Simulation summary

Calculations on Zn on Al's site next to a vacancy of O in alpha-Al2O3 (space group R-3c) with PBE0 yield a complex binding energy (positive if bound) for Zn(Al) (q = 0) + v(O) (q = +2) ⇌ (Zn(Al)–v(O)) (q = +2) of 0.79 eV, a complex binding energy (positive if bound) for Zn(Al) (q = -1) + v(O) (q = +2) ⇌ (Zn(Al)–v(O)) (q = +1) of 1.57 eV, a complex binding energy (positive if bound) for Zn(Al) (q = -1) + v(O) (q = +1) ⇌ (Zn(Al)–v(O)) (q = 0) of 1.24 eV and a complex binding energy (positive if bound) for Zn(Al) (q = -1) + v(O) (q = 0) ⇌ (Zn(Al)–v(O)) (q = -1) of 1.32 eV.
Calculations on Ga12PdTb4 (space group Im-3m, #229) with DFT-r2SCAN yield a bulk modulus B_0 of 87 GPa.
With DFT-r2SCAN, we obtain for Hf2Ni9Ta (space group P4/mmm, #123) a principal component of the electric field gradient at the hafnium site of -3.03 ×10²¹ V/m², an EFG asymmetry parameter η at the Hf site of 0.00, a magnitude of the Hf quadrupole coupling constant of 247 MHz, a highest ν_NQR(Hf) of 52.8 MHz, a principal component of the electric field gradient at the tantalum site of 7.02 ×10²¹ V/m² and an EFG asymmetry parameter η at the Ta site of 0.00.
Calculations on Ga3PtZr4 (space group Pmm2, #25) with DFT-r2SCAN yield a DOS at the Fermi level of 0.60 per eV per atom.
Calculations on Ba6AmO8 (space group Fm-3m) with DFT-r2SCAN yield an effective density of states in the valence band at room temperature of 7.7e+19 cm^-3, a splitting between the top valence band and the next same-spin band of 0.33 eV and an energy separation between the spin-up and spin-down valence-band maxima of 1.31 eV.
With a fit to the RPA's screening (on r2SCAN's bands), we obtain for AsBaFZn (space group P4/nmm, #129) an inverse screening length μ of 1.23 Å⁻¹.
With DFT-r2SCAN, we obtain for ReSi4W7 (space group C2, #5) a crystallographic density D_x of 15.35 g/cm³, a crystal binding energy relative to isolated atoms of 6.99 eV per atom and a DOS at E_F of 0.47 per eV per atom.
Calculations on natroxalate (C2Na2O4) (at 300 K) with DFT-r2SCAN yield a median velocity of the phonons responsible for heat conduction of 2.8 km s⁻¹ and a τ_median of heat-conducting phonons of 2.8 ps.
With DFT-r2SCAN, we obtain for TaV2Mo6 (space group P-1) a magnitude of the V quadrupole coupling constant of 0.642 MHz and a highest ν_NQR(V) of 0.126 MHz.
With DFT-r2SCAN, we obtain for HfTi2Ga (space group Cmcm) a mean Bader basin volume V_Bader of Hf of 17.1 Å^3, a mean Bader basin volume V_Bader of Ti of 15.3 Å^3 and a mean Bader basin volume V_Bader of Ga of 24.3 Å^3.
With r2SCAN+rVV10, we obtain for Mo3Sb5Te2 (space group I4/mmm) a net spin moment of 0.0 μ_B/atom.
Calculations on a Rh3Se8/α-Ga2O3(0001) Schottky contact with r2SCAN with HSE06 band edges (remark: this method failed its lab check) yield a Schottky barrier height for electrons of 2.93 eV and a Schottky barrier height for holes of 1.70 eV.
With r2SCAN+rVV10, we obtain for C12H10B2N2O2 (space group P21/c) an O 2p orbital occupancy per atom of 4.6, an occupied O 2p band center relative to the valence band maximum of -5.46 eV, a N 2p orbital occupancy per atom of 4.0 and an occupied N 2p band center relative to the valence band maximum of -5.89 eV.
Calculations on BaPb2MnBr8 (space group P2/m) with r2SCAN+U+rVV10 yield an average Ba Bader charge of 1.58 e, an average Pb Bader charge of 1.22 e, an average Mn Bader charge of 1.38 e and an average Br Bader charge of -0.68 e.
With DFT-r2SCAN, we obtain for CeEuGe4Pt2 (space group Amm2, #38) an intraband plasma frequency of 3.29 eV, a Fermi velocity v_F (rms) of 3.84 ×10⁵ m/s, a λ × ρ_0 of 19.1 ×10⁻¹⁶ Ω m², a lowest plasma frequency ω_p of 2.01 eV, an ω_p,max of 4.09 eV and an electrical resistivity times electron mean free path (ρ·λ) for transport along the best axis of 12.3 ×10⁻¹⁶ Ω m².
With r2SCAN+D3(BJ)-ATM, we obtain for Bi2FO4Sc (space group C2/m, #12) a wavenumber of the lowest-lying optical phonon at the Brillouin zone centre (negative if imaginary) of 62.11 cm-1, an orientationally averaged electronic relative permittivity ε_r,∞ of 5.499 and a long-wavelength refractive index n_∞ averaged over polarisation directions of 2.345.